Computed values

SnGe(PO4)2 (C2/m), electrons / HSE06 + SOC / Seebeck coefficient (1e+18 cm⁻³ doping, 600 K) -669 μV/K / Seebeck coefficient (1e+19 cm⁻³ doping, 600 K) -473 μV/K / Seebeck coefficient (1e+20 cm⁻³ doping, 600 K) -292 μV/K / Seebeck coefficient (1e+21 cm⁻³ doping, 600 K) -144 μV/K
alpha-rubidium azide (No. 140), electrons as charge carriers / HSE06 + SOC / Seebeck coefficient (1e+18 cm⁻³ doping, 600 K) -628 μV/K / Seebeck coefficient (1e+19 cm⁻³ doping, 600 K) -430 μV/K / Seebeck coefficient (1e+20 cm⁻³ doping, 600 K) -242 μV/K / Seebeck coefficient (1e+21 cm⁻³ doping, 600 K) -117 μV/K
forsterite (dimagnesium silicate) (No. 62), electrons as charge carriers / r2SCAN + SOC / Seebeck coefficient (1e+18 cm⁻³ doping, 600 K) -474 μV/K / Seebeck coefficient (1e+19 cm⁻³ doping, 600 K) -279 μV/K / Seebeck coefficient (1e+20 cm⁻³ doping, 600 K) -111 μV/K
Cu2SiS3 (Imm2), electrons / HSE06 + SOC / Seebeck coefficient (1e+18 cm⁻³ doping, 600 K) -598 μV/K / Seebeck coefficient (1e+19 cm⁻³ doping, 600 K) -401 μV/K / Seebeck coefficient (1e+20 cm⁻³ doping, 600 K) -210 μV/K / Seebeck coefficient (1e+21 cm⁻³ doping, 600 K) -75 μV/K